Calculated properties

W2C (Pnnm) by r²SCAN => elastic constant (C11) 561 GPa, elastic constant (C12) 278 GPa, elastic constant (C13) 267 GPa, elastic constant (C22) 569 GPa, elastic constant (C23) 203 GPa, elastic constant (C33) 549 GPa
CaMg2Al6O12 (P-6) by r²SCAN => elastic constant (C11) 407 GPa, elastic constant (C12) 143 GPa, elastic constant (C13) 89.6 GPa, elastic constant (C33) 499 GPa, elastic constant (C44) 119 GPa
Sc8IrGa2 (C2/m) by r²SCAN => elastic constant (C44) 51.6 GPa, elastic constant (C55) 29.4 GPa, elastic constant (C66) 50.7 GPa, elastic constant (C15) -6.7 GPa, elastic constant (C25) 0.4 GPa, elastic constant (C35) 7.3 GPa
Y-Ru-Ag compound Y6Ru5Ag (#71) by r²SCAN => elastic constant (C11) 169 GPa, elastic constant (C12) 69.8 GPa, elastic constant (C13) 90.9 GPa, elastic constant (C22) 184 GPa, elastic constant (C23) 72.3 GPa, elastic constant (C33) 170 GPa